Calculated properties

Within PBEsol, cubic Sr3MgO (Pm-3m) is found to have a unit cell volume (5 atoms) of 144.4 Å³ and a volume per atom of 28.87 Å³.